Simulation summary

Cs3 Cu1 S4 Se1 W1 [P2$_1$/m] was studied in DFT-PBEsol, where its computed min. direct gap equals 0.77 eV.